Simulation summary

Rb$_3$CuBr$_5$ (I422, #97) by r2SCAN+U+rVV10 => J$_s$ 0.038 T
MnScF$_5$ (C2/c, #15) by r2SCAN+U (remark: elastically unstable) => 11 component of the elastic stiffness tensor in Voigt notation 160 GPa, 12 component of the elastic stiffness tensor in Voigt notation 16.0 GPa, 13 component of the elastic stiffness tensor in Voigt notation 58.7 GPa, 22 component of the elastic stiffness tensor in Voigt notation 125 GPa, 23 component of the elastic stiffness tensor in Voigt notation 42.0 GPa, 33 component of the elastic stiffness tensor in Voigt notation 117 GPa
MgHfB$_4$ (P6/mmm, #191) by r²SCAN => compression modulus 189 GPa
α-calcium tetraborate by r2SCAN0 => theoretical band gap 8.7 eV
Sr$_2$YAg$_5$S$_6$ (C2/m, #12), substitutional F impurity at the S site (FS), 4i site at (0.4, 0, 0.27) by r2SCAN with HSE06 band edges => ZPL position for electron capture by a center of charge 0 1.18 eV, lattice relaxation energy for electron capture by the 0 charge state 0.41 eV, average phonon energy for electron capture in charge state 0 22 meV, lower bound on the Huang–Rhys factor S for electron capture in charge state 0 18.8, classical barrier for electron capture by multiphonon emission at a center of charge 0 0.36 eV, luminescence band maximum for radiative capture of an electron by the defect with charge 0 0.77 eV
Rb4SrMn3F12 (Im-3m) by r2SCAN+U => E above hull 33 meV per atom, density 4.11 g/cm³
SrLiSbTe$_3$ (P2$_1$/m, #11) by r²SCAN => V/N 32 Å^3/atom
Sr$_3$C$_3$H$_2$ (Cmcm, #63) by r2SCAN shifted to the HSE06 gap => theoretical absorption onset energy minus bandgap 0.44 eV, E$_{onset}$ (direct absorption, α = 10/μm) 2.29 eV, ideal PCE at 0.5 μm absorber thickness (direct transitions only) 16.8 %
Co$_3$Ni$_7$ (C2/m, #12) by r²SCAN => density 9.21 g/cm³, E$_{hull}$ (compound itself excluded from the hull) 18 meV per atom, cohesive energy of the solid 4.67 eV per atom, density of states at the Fermi energy 0.89 per eV per atom
Bi2Se2S (R-3m), neutral S vacancy, S-rich by r2SCAN+rVV10 => ΔE$_f$ without atomic relaxation 2.32 eV, change in net magnetisation 0.0 μ_B
TlSrO$_2$Cl (P2$_1$/m, #11) by r²SCAN => m*$_h$,b 2.4 m0, hole effective mass m$_h$* at 2° from [001] 5.0 m0
CsTlIn$_2$I$_4$ (P2/m, #10), uniaxially strained by +1% along [010], zero transverse strain by SCAN0 => theoretical direct gap E$_g$,dir 3.596 eV
SnVO$_2$ (P$\bar{3}$, #147) by r2SCAN+U+rVV10 => V/N 17 Å^3/atom
Sc2In3Ga2N7 (I4mm), at 6 GPa by r²SCAN => a 3.171 angstrom, lattice parameter c 31.20 angstrom, density 7.112 g/cm³, average nearest-neighbor distance ⟨d$_{NN}$⟩ 2.172 angstrom, shortest Sc nearest-neighbour distance 2.104 angstrom, first-shell Sc bond distance (max.) 2.314 angstrom
film of BaTiO$_3$(110) [P4mm] on Sc$_2$Te$_3$(001) [Fddd] by r2SCAN+rVV10 => W$_{sep}$ 1.29 J/m2, shortest nearest-neighbour distance across the interface 1.90 angstrom, interfacial dipole energy -0.78 eV
BPH$_6$ (10$\bar{1}$0) surface (R3, #146) by r2SCAN+rVV10 => surface formation energy 0.1 J/m2
Ag2GeP2 (I-42d), electrons by HSE06+SOC => 900 K Seebeck coefficient when doped to 1e+18 carriers per cubic centimeter -41 μV K⁻¹, 900 K Seebeck coefficient when doped to 1e+19 carriers per cubic centimeter -167 μV K⁻¹, 900 K Seebeck coefficient when doped to 1e+20 carriers per cubic centimeter -99 μV K⁻¹
FeNiRh (I4mm, #107) by r²SCAN => reflectivity for light of wavelength 450 nm 62 %, reflectivity for light of wavelength 550 nm 60 %, reflectivity for light of wavelength 633 nm 63 %, reflectivity for light of wavelength 650 nm 64 %
sulvanite-type copper vanadium telluride, hole-type charge carriers by HSE06+SOC => 900 K Seebeck coefficient when doped to 1e+18 carriers per cubic centimeter 529 μV K⁻¹, 900 K Seebeck coefficient when doped to 1e+19 carriers per cubic centimeter 423 μV K⁻¹, 900 K Seebeck coefficient when doped to 1e+20 carriers per cubic centimeter 237 μV K⁻¹, 900 K Seebeck coefficient when doped to 1e+21 carriers per cubic centimeter 93 μV K⁻¹
alpha-quartz beryllium fluoride, at a temperature of 300 K by r²SCAN => frequency at which the normalised accumulated lattice thermal conductivity for 100 nm crystallites reaches 90% 498 cm⁻¹
Pm-3m ZrRh3(110) on F-43m BeTe(110) by r2SCAN+rVV10 (remark: this method failed a lab check: work of separation) => W$_{sep}$ 2.56 J/m2
Ag3TaS4 (Pmn21) by r2SCAN+rVV10 => V/N 23 Å^3/atom
ZrNiSi$_2$ (Cmcm, #63) by r²SCAN => density 5.89 g/cm³, E$_{hull}$ (compound itself excluded from the hull) 9 meV per atom, cohesive energy of the solid 5.69 eV per atom, density of states at the Fermi energy 0.19 per eV per atom
YScIr$_2$Ge$_4$ (Immm, #71) by r²SCAN => V$_{zz}$ at the Y nucleus 6.07 ×10²¹ V/m², η of the EFG at Y 0.55, V$_{zz}$ at the Sc nucleus -1.02 ×10²¹ V/m², η of the EFG at Sc 0.94, Sc NQCC (absolute value) 5.41 MHz, highest-frequency Sc NQR line 1.05 MHz